According to N12, PdSi₃Zr₃ (space group C2/m, monoclinic) ((001)-plane biaxial strain: +4.5%) has a N(E) within ~0.4 eV of E_F of 0.494 states/eV per atom.

According to DFT (PBEsol), In₂MgSe₂Te₂ (space group C2, monoclinic) ((001)-plane biaxial strain: -2.4%) has a hole effective mass (harmonic mean over directions) of 0.191 m₀, an E_strain of 7.401 meV atom⁻¹ and an average in-plane stress (tensile positive) of -1.590 GPa.

At the r²SCAN+U level, Cr₅O₁₂ (space group Pbcn, orthorhombic) shows a modulus of elasticity in shear of 50.5 GPa, an elastic modulus (E) of 122 GPa, a Poisson's ratio ν of 0.20, a mass per unit volume of 3.71 g/cc, a hydrostatic bulk modulus of 67.4 GPa and a universal elastic anisotropy (A_U) of 0.11.

At the DFT (PBEsol) level, RuSeSn (space group P2₁/c, monoclinic) shows a θ_D^el of 270.1 K.

At the r²SCAN+rVV10 level, CdHg₂S₃ (space group Cc, monoclinic) shows a splitting of the top two valence bands of 0.00 eV.

At the r2SCAN meta-GGA level, Cu₂N₄Sr₅ (space group P4/ncc, tetragonal) shows an unsigned quadrupole coupling constant (QCC) of N of 1.08 MHz and a max. NQR freq. (N) of 0.926 MHz.

According to HSE06+SOC, n-type carriers in NiSi₆₄ (space group P4̄3m, cubic) has a peak relaxation-time-normalized power factor at 300 K of 9.9 ×10¹⁰ W/(m K² s), a peak relaxation-time-normalized power factor at 600 K of 27 ×10¹⁰ W/(m K² s) and a peak relaxation-time-normalized power factor at 900 K of 51 ×10¹⁰ W/(m K² s).

At the r2SCAN meta-GGA level, Ca2MgRh3 (space group P63/mmc) shows a real part of the dielectric function at 633 nm of 0.46 and an imaginary dielectric function ε_2(633 nm) of 19.